Formula	Symmetry	Method	Result
tetragonal Cu₄Si	I4/m, No. 87	PBEsol	unit-cell volume (10 atoms) 114.7 Å³
monoclinic WSnS₄	Cm, No. 8	r²SCAN+rVV10	unit-cell volume 251.0 Å³; number of formula units Z 2
V2RuAg	P4/nmm	r2SCAN	unit-cell volume 685.0 Å³; number of atoms in the cell 48; volume per atom 14.27 Å³
rhombohedral SrHgF₃	R3c, No. 161	SevenNet-l3i5 (machine-learned potential)	unit-cell volume (hexagonal axes, Z = 6) 588.0 Å³
tetragonal TiHfIr₂	P4/mmm, No. 123	r2SCAN	unit-cell volume 64.01 Å³; number of formula units Z 1
tetragonal La₈Ge₅Se	I4̄, No. 82	r2SCAN	unit-cell volume 815.1 Å³; number of formula units Z 2
cubic Zn₂PbO₄	Fd3̄m, No. 227	PBEsol+U+SOC	unit-cell volume 681.0 Å³; number of formula units Z 8
ZnTiGa2	P4/mmm	r2SCAN	unit-cell volume 59.37 Å³; number of atoms in the cell 4
YScHf	I4mm	optB88-vdW	unit-cell volume (Z = 2) 152.0 Å³
rhombohedral NaCeS₂	R3̄m, No. 166	r2SCAN	unit-cell volume (hexagonal axes, 12 atoms) 298.9 Å³; volume per atom 24.91 Å³
hexagonal Tl₂ThF₆	P6̄2m, No. 189	r2SCAN	unit-cell volume 157.0 Å³; number of atoms in the cell 9; volume per atom 17.45 Å³
rhombohedral ordered NiSe₀.₅S₀.₅	R3m, No. 160	r2SCAN	unit-cell volume (hexagonal axes, 36 atoms) 540.4 Å³; volume per atom 15.01 Å³